{"compound": "kyanite (Al2SiO5)", "method": "DFT-r2SCAN", "unit-cell volume [Å³]": 293.4, "number of formula units Z": 4}
{"compound": "CrB-type niobium monoboride", "space_group": "#63", "method": "revTPSS", "unit-cell volume [Å³]": 90.32, "number of atoms in the cell": 8}